Crystal & Symmetry & System & Functional & Result & lab value \\
\hline
CrFe$_{2}$Rh & Pmm2, No. 25 & - & r2SCAN & unscreened plasma frequency 4.07 eV; Fermi-surface rms average of v$_{F}$ 2.99 ×10⁵ m/s; ρλ 10.5 ×10⁻¹⁶ Ω m²; lowest plasma frequency ω$_{p}$ 3.33 eV; largest intraband plasma frequency 4.64 eV; ρλ product along the best axis 8.85 ×10⁻¹⁶ Ω m² & - \\
LaRhPdP2 & P4/nmm & - & HSE06 & calculated energy band gap 0.00 eV & - \\
RuAl (100)/Si$_{3}$Ge (110) [diamond structure (100)] & - & - & r2SCAN+rVV10 & shortest interatomic distance across the interface 2.29 angstrom; interface dipole barrier -0.07 eV & - \\
GaTeSe2 & Pm & - & r2SCAN+rVV10 & effective electron mass in the b direction 0.28 m0; electron effective mass along [001] 0.35 m0; electron effective mass m* parallel to the reciprocal axis a* 1.0 m0 & - \\
B2 TiOs & - & - & r2SCAN & calculated energy band gap 0.00 eV & band gap 0 eV (B2, a metal, no gap) \\
Cs$_{2}$KHgBr$_{5}$ & Cmc2$_{1}$, No. 36 & - & r2SCAN+rVV10 & Br 4p electron count per atom (filled states) 5.7; occupied Br 4p band center relative to the valence band maximum -0.92 eV & - \\
Cd$_{2}$OSe & Cmc2$_{1}$, No. 36 & (100) face, 9.3 Å film & r2SCAN & γ$_{surf}$ 0.56 J/m^2 & - \\
SmIr$_{2}$P$_{2}$ & P4/nmm, No. 129 & - & r2SCAN & Sm 5d electron count per atom (filled states) 2.4; E$_{F}$-referenced center of mass of the occupied Sm 5d partial DOS -3.24 eV; Ir 5d electron count per atom (filled states) 7.8; E$_{F}$-referenced center of mass of the occupied Ir 5d partial DOS -3.86 eV; P 3p electron count per atom (filled states) 3.5; E$_{F}$-referenced center of mass of the occupied P 3p partial DOS -5.42 eV & - \\